Calculated properties

Task: estimate the HSE06 with spin–orbit coupling result for the InAlP (31.25% In)/In0.5Al0.0625Ga0.4375P heterojunction (substrate: GaP0.625Sb0.375(001)).
Answer: CBO (In0.5Al0.0625Ga0.4375P − In0.3125Al0.6875P) 0.169 eV, VBO (In0.3125Al0.6875P − In0.5Al0.0625Ga0.4375P) -0.235 eV, theoretical E_g(In0.3125Al0.6875P) 2.017 eV and theoretical E_g(In0.5Al0.0625Ga0.4375P) 1.951 eV

Task: estimate the HSE06 with spin–orbit coupling result for MgS0.8125Te0.1875/Zn0.75Cd0.25S0.375Te0.625 on InP(001).
Answer: CBO (Zn0.75Cd0.25S0.375Te0.625 − MgS0.8125Te0.1875) -0.498 eV, VBO (MgS0.8125Te0.1875 − Zn0.75Cd0.25S0.375Te0.625) -1.122 eV, theoretical E_g(MgS0.8125Te0.1875) 3.276 eV and theoretical E_g(Zn0.75Cd0.25S0.375Te0.625) 1.657 eV

Q: What does HSE06 with spin–orbit coupling give for the GaAsSb (75% Sb)/InAs heterojunction (substrate: GaAs0.0625Sb0.9375(001))?
A: The CBO (InAs − GaAs0.25Sb0.75) is -0.601 eV, the VBO (GaAs0.25Sb0.75 − InAs) is 0.514 eV, the theoretical E_g(GaAs0.25Sb0.75) is 0.390 eV and the theoretical E_g(InAs) is 0.303 eV.

Q: What does HSE06 with spin–orbit coupling give for the In0.375Al0.625As0.125P0.875/AlAs heterojunction (substrate: Al0.125Ga0.875As(001))?
A: The CBO (AlAs − In0.375Al0.625As0.125P0.875) is 0.040 eV, the VBO (In0.375Al0.625As0.125P0.875 − AlAs) is -0.177 eV, the theoretical E_g(In0.375Al0.625As0.125P0.875) is 2.111 eV and the theoretical E_g(AlAs) is 1.974 eV.

Task: estimate the HSE06 with spin–orbit coupling result for the SiSn (9.375% Sn)/SiGe (25% Ge) heterojunction (substrate: Si(001)).
Answer: CBO (Si0.75Ge0.25 − Si0.90625Sn0.09375) 0.108 eV, theoretical E_g(Si0.90625Sn0.09375) 0.693 eV and theoretical E_g(Si0.75Ge0.25) 0.935 eV

Task: estimate the HSE06 with spin–orbit coupling result for the Hg0.1875Mg0.8125Se0.9375Te0.0625/CdSTe (50% Te) heterojunction (substrate: GaSb(110)).
Answer: CBO (CdS0.5Te0.5 − Hg0.1875Mg0.8125Se0.9375Te0.0625) -0.178 eV, VBO (Hg0.1875Mg0.8125Se0.9375Te0.0625 − CdS0.5Te0.5) -0.606 eV, theoretical E_g(Hg0.1875Mg0.8125Se0.9375Te0.0625) 2.126 eV and theoretical E_g(CdS0.5Te0.5) 1.342 eV

Q: What does a dielectric-dependent hybrid with spin–orbit coupling give for the LaAlO3/Na0.5Ag0.5TaO3 heterojunction (substrate: Na0.5Ag0.5TaO3(001)) (remark: this method failed a lab check: barrier for electrons)?
A: The CBO (Na0.5Ag0.5TaO3 − LaAlO3) is -1.418 eV.

Q: What does HSE06 with spin–orbit coupling give for the InP/GaAsSb (62.5% Sb) heterojunction (substrate: InP(001))?
A: The CBO (GaAs0.375Sb0.625 − InP) is 0.201 eV, the VBO (InP − GaAs0.375Sb0.625) is -0.937 eV, the theoretical E_g(InP) is 1.384 eV and the theoretical E_g(GaAs0.375Sb0.625) is 0.648 eV.